First-principles data

Task: estimate the r2SCAN with spin-orbit coupling, by independent particles and with the shift to HSE06's gap, where absorption reaches 1 per μm result for Hg3Ta2O2F8 [No. 1] (gap: HSE06, wavelength: 589, thickness: 500).
Answer: photon energy at which absorption reaches 1 per μm with spin-orbit coupling 2.26 eV

Q: What does r2SCAN with spin-orbit coupling, by independent particles and with the shift to HSE06's gap, where absorption reaches 1 per μm give for Sr2AgPI2 [No. 194] (gap: HSE06, wavelength: 589, thickness: 500)?
A: The photon energy at which absorption reaches 1 per μm with spin-orbit coupling is 1.69 eV.